Computed values

Task: estimate the DFT-r2SCAN result for Mg8B5N10I [Imma] (temp. 300 K).
Answer: lattice thermal conductivity within one 100 nm grain (a) 6.3 W/(m K), lattice thermal conductivity within one 100 nm grain (b) 4.9 W/(m K) and lattice thermal conductivity within one 100 nm grain (c) 5.5 W/(m K)